Computed values

LiGeSbTe3 (P3m1) / r²SCAN+rVV10 / unit cell volume 165.9 Å³ / number of atoms in the cell 6 / volume per atom 27.65 Å³
Rb2TlSn3F9 (#158) / r²SCAN / volume of the unit cell 630.3 Å³ / number of formula units Z 2 / volume per atom 21.01 Å³
C17H16Cl3N3O (#2) / r²SCAN+rVV10 / volume of the unit cell 840.8 Å³ / number of formula units Z 2
Pd2AuAl (#123) / PBEsol / unit cell volume (Z = 1) 59.27 Å³